First-principles data

GGA-PBE run on CaP2O3N2 (Pmc2_1) finished: total spin moment per formula unit = 0.00 μB
DFT-LDA run on LaCo4Si (Cmmm) (remark: other calculations of this phase find no net moment) finished: total magnetic moment = 2.84 μB/formula unit
r2SCAN+U run on RbCuCoF6 (P1) finished: magnetic moment per formula unit = 0.00 μB
r²SCAN run on Nd3PbN (Pm-3m) (remark: other calculations of this phase find no net moment) finished: total magnetic moment = 11.01 μB per formula unit
HSE03 run on MnTeMoO6 (P2_12_12) (remark: not the ground state) finished: total magnetization per formula unit = 5.00 Bohr magnetons
GGA-PBE run on Cs3Au2Sn2 (P-42m) finished: magnetic moment per formula unit = 0.00 μB
BLYP run on VRuPt2 (P4/mmm) finished: magnetic moment = 0.32 μB per formula unit
r²SCAN run on FePtPdNi (Pmmm) finished: total spin moment = 5.06 μB per formula unit